{"compound": "SrPtSn3", "space_group": "Fmm2", "method": "r2SCAN meta-GGA", "unit cell volume (Z = 4) [Å³]": 525.9}
{"compound": "monoclinic Ba2LaNbO6", "space_group": "No. 12", "method": "AM05", "unit cell volume (Z = 2) [Å³]": 319.7}
{"compound": "monoclinic CsFeP4O12", "space_group": "No. 4", "method": "r2SCAN+U", "unit cell volume [Å³]": 519.5, "number of atoms in the cell": 36}
{"compound": "Ba2CdWO6", "space_group": "R-3", "method": "PBE0", "unit cell volume (hexagonal axes, 30 atoms) [Å³]": 436.5}
{"compound": "rhombohedral BaPtGe2", "space_group": "No. 166", "method": "MACE-MPA-0 (machine-learned potential)", "unit cell volume (hexagonal axes, Z = 3) [Å³]": 291.1}
{"compound": "tetragonal Sc2ZrCo3", "space_group": "No. 123", "method": "optPBE-vdW", "unit cell volume (Z = 1) [Å³]": 94.33, "volume per atom [Å³]": 15.72}
{"compound": "TlAgSe", "space_group": "F-43m", "method": "r2SCAN+rVV10", "unit cell volume [Å³]": 303.8, "number of atoms in the cell": 12, "volume per atom [Å³]": 25.32}
{"compound": "orthorhombic SiH4Se", "space_group": "No. 38", "method": "r2SCAN+rVV10", "unit cell volume (Z = 2) [Å³]": 190.1, "volume per atom [Å³]": 15.84}
{"compound": "Cs2HfF6", "space_group": "P-3m1", "method": "HSEsol", "unit cell volume [Å³]": 173.0, "number of atoms in the cell": 9, "volume per atom [Å³]": 19.22}
{"compound": "monoclinic Ba2Al3BS8", "space_group": "No. 6", "method": "r2SCAN meta-GGA", "unit cell volume [Å³]": 693.3, "number of formula units Z": 2}
{"compound": "LaTa2O5N", "space_group": "P21", "method": "r2SCAN meta-GGA", "unit cell volume (Z = 4) [Å³]": 472.0}
{"compound": "cubic Li2MgSn", "space_group": "No. 216", "method": "DFT (PBEsol)", "unit cell volume [Å³]": 305.0, "number of formula units Z": 4}